Ti4FePd3 (P4/mmm) / DFT (r2SCAN) / ΔH<sub>f</sub>: -0.4 eV per atom
tetragonal Tl<sub>3</sub>Ge<sub>2</sub>Cl<sub>7</sub> (I4/mmm, no. 139) / r2SCAN+SOC / spin-splitting energy ΔE (VB): 0.00 meV / spin-splitting coefficient α<sub>VB</sub>: 0.00 eV Å / conduction band spin-splitting energy: 0.00 meV / spin-splitting parameter α of the conduction band: 0.00 eV Å